Calculated properties

Formula & Symmetry & Theory & Cohesive energy with spin-orbit coupling [eV/atom] \\
\hline
K2LiTa6O12(PO4)3 & P1 & r2SCAN & 6.39 \\